Calculated properties

| Crystal | Symmetry | Case | Functional | Result |
|---|---|---|---|---|
| tetragonal Ca4P2Te | I-42d, no. 122 | - | r2SCAN+rVV10 and r2SCAN | strongest infrared line 264 cm-1; strongest infrared line's intensity 1108 km/mol; total infrared intensity 3706 km/mol; highest polar longitudinal frequency 337 cm-1 |
| Sr2GeO4 | P21/c | (010) surface, ending in half a plane of Sr over O | r²SCAN | outer atoms move out from slab middle (Sr) -0.18 Å |
| CuGe12Si16As3 | P1 | - | r²SCAN | bulk modulus 83 GPa |
| hexagonal Cr3AlC2 | P6_3/mmc, no. 194 | - | r²SCAN | percent change of axes for 1 percent of volume (a) 0.34; percent change of axes for 1 percent of volume (c) 0.32 |